First-principles data

At the r2SCAN+rVV10 level, KLi2PSe4 (space group I-42m, no. 121) shows a unit cell volume (Z = 2) of 388.6 Å³.

At the r2SCAN+rVV10 level, Zr5VN6 (space group P-3m1) (remark: not the ground state; doubtful) shows a volume of the conventional unit cell (12 atoms) of 137.1 Å³.

At the GGA-PBEsol level, NiPdAs (space group P-62m, no. 189) shows a conventional cell volume of 123.0 Å³, a number of formula units Z of 3 and a volume per atom of 13.67 Å³.

According to GGA-PBEsol, ordered InP0.5As0.5 (space group Pca21, no. 29) has a volume of the unit cell (16 atoms) of 387.8 Å³.

At the r2SCANh level, LiAgBeSiS4 (space group Pc, no. 7) shows a unit cell volume of 296.0 Å³ and a number of formula units Z of 2.

According to r2SCAN+SOC, YRu2In2C (space group P4/mmm, no. 123) has a unit cell volume of 105.6 Å³, a number of atoms in the cell of 6 and a volume per atom of 17.61 Å³.

According to r²SCAN, Ti3Se3S (space group P63/m, no. 176) has a volume of the conventional unit cell of 289.5 Å³ and a number of atoms in the cell of 14.

At the vdW-DF3-opt1 level, LaPt2Au (space group P4/mmm) shows a volume of the conventional unit cell (Z = 1) of 76.75 Å³ and a volume per atom of 19.19 Å³.

At the rev-vdW-DF2 level, PdSiS3 (space group Pbam) shows a unit cell volume (20 atoms) of 422.6 Å³.

According to GGA-PBEsol, CrFeRh4Ge2 (space group R-3m, no. 166) has a volume of the unit cell (hexagonal axes, 24 atoms) of 321.8 Å³ and a volume per atom of 13.41 Å³.

At the GGA-PBEsol level, C40 VSi2 shows a cell volume V (9 atoms) of 112.9 Å³.

According to r2SCAN+rVV10, Na2CdTe2 (space group Ibam) has a unit cell volume (20 atoms) of 613.8 Å³.

At the r²SCAN level, Zr5Se8 (space group Cm, no. 8) shows a cell volume (Z = 2) of 631.3 Å³ and a volume per atom of 24.28 Å³.

At the PET-MAD-S 1.6 (machine-learned potential) level, K3P (space group P63/mmc) shows a unit-cell volume of 281.7 Å³, a number of atoms in the cell of 8 and a volume per atom of 35.21 Å³.

According to r²SCAN, Nb3Bi2 (space group R-3m) has a unit-cell volume (hexagonal axes, Z = 6) of 672.9 Å³.

At the GGA-PBE level, Mg3Sn (space group Pm-3m, no. 221) shows a conventional cell volume of 90.68 Å³ and a number of atoms in the cell of 4.

According to PBE+U, CaMn3Si4O12 (space group Im-3, no. 204) has a unit cell volume (40 atoms) of 362.0 Å³.

According to PET-OMat-S (machine-learned potential), Sr3Ca3CoCu2Al3 (space group Cm) has a volume of the unit cell of 742.8 Å³, a number of formula units Z of 2 and a volume per atom of 30.95 Å³.

At the MACE-MPA-0 (machine-learned potential) level, WTeO6 (space group P4/mmm, no. 123) shows a unit cell volume (Z = 1) of 113.0 Å³.

At the GGA-PBEsol level, CoSi (space group Pmmn, no. 59) shows a conventional cell volume of 43.53 Å³ and a number of atoms in the cell of 4.

At the r²SCAN level, monoclinic HfO2 (space group P21/c) shows a volume of the conventional unit cell of 136.6 Å³ and a number of formula units Z of 4.

According to vdW-DF2, Ni2ZrAl (space group Fm-3m) has a cell volume (16 atoms) of 243.5 Å³.

According to r²SCAN, Y4Pd3Au (space group Pmm2) has a unit-cell volume (Z = 1) of 181.7 Å³.

According to PET-OMat-S (machine-learned potential), CdZn3S4 (space group Pm, no. 6) has a cell volume V of 172.9 Å³ and a number of formula units Z of 1.

At the MEAM (force field) level, FeCo2 (space group C2/m) shows a conventional cell volume of 136.6 Å³, a number of atoms in the cell of 12 and a volume per atom of 11.38 Å³.

At the MS0 level, ordered MgS0.5Se0.25Te0.25 (space group P-4m2, no. 115) shows a conventional cell volume (8 atoms) of 208.6 Å³.

According to GGA-PBEsol, MoAlSi (space group P3112, no. 151) has a volume of the unit cell of 126.5 Å³ and a number of atoms in the cell of 9.

According to r2SCANh, Na3As (space group Fm-3m, no. 225) has a cell volume V (16 atoms) of 353.0 Å³.

At the GGA-PBEsol level, AgLuZn (space group P-62m, no. 189) shows a unit cell volume (9 atoms) of 170.6 Å³ and a volume per atom of 18.95 Å³.

According to MACE-MPA-0 (machine-learned potential), CdHgSSe (space group P3m1) has a conventional cell volume of 114.6 Å³ and a number of formula units Z of 1.

At the LDA level, MoSSe (space group P-6m2) shows a conventional cell volume (Z = 2) of 109.5 Å³.

According to GGA-PBE, Ni3S2 (space group R32) has a unit cell volume (hexagonal axes) of 202.3 Å³, a number of atoms in the cell of 15 and a volume per atom of 13.49 Å³.